Computed values

crystal & symmetry & method & result \\
\hline
Ba$_{2}$CuZrTe$_{5}$ & Cmc2$_{1}$, #36 & r2SCAN+rVV10 & unit-cell volume 1178 Å³; number of atoms in the cell 36 \\
strontium aluminum fluoride & C2/c, #15 & r2SCAN & unit-cell volume (28 atoms) 407.7 Å³ \\
ordered CuCd$_{0.5}$Zn$_{0.5}$O$_{2}$ & Pm, #6 & AM05 & unit-cell volume 100.4 Å³; number of atoms in the cell 8; volume per atom 12.55 Å³ \\
MgNi$_{18}$Pt$_{33}$Ag$_{8}$ & P$\bar{3}$m1, #164 & r2SCAN & unit-cell volume (Z = 1) 864.0 Å³; volume per atom 14.40 Å³ \\
Ag2CuSnSe4 & I-42m & SevenNet-l3i5 (machine-learned potential) & unit-cell volume (16 atoms) 422.4 Å³; volume per atom 26.40 Å³ \\
MgMnN$_{2}$ & R$\bar{3}$m, #166 & r2SCAN & unit-cell volume (hexagonal axes, 12 atoms) 108.6 Å³ \\
SrCaCdI$_{6}$ & P312, #149 & HSE06+D3 & unit-cell volume 382.1 Å³; number of formula units Z 1; volume per atom 42.46 Å³ \\
yttrium carbodiimide & C2/m, #12 & r2SCAN & unit-cell volume 280.3 Å³; number of formula units Z 2 \\